Compound; Space group; Theory; Onset of direct absorption at 1 per μm [eV]; Computed onset above band gap [eV]; Onset of direct absorption at 10 per μm [eV]; Direct absorption at 589 nm [per μm]; Efficiency of an ideal solar cell 0.5 μm thick by direct absorption [%]
GaSCl; Pmn21; r2SCAN+rVV10 shifted to the HSE06 gap; 4.45; 0.05; 4.90; 0.00; 0.0
SrCu2(SeO3)2Cl2; P21; r2SCAN shifted to the HSE06 gap; 3.64; 0.06; 3.87; 0.00; 0.7
ZnNiP2O7; P-1; r2SCAN+U shifted to the HSE06 gap; 5.25; 0.16; 7.19; 0.00; 0.0
KCO; I4/mmm; r2SCAN shifted to the HSE06 gap; 4.12; 0.51; 5.99; 0.00; 0.3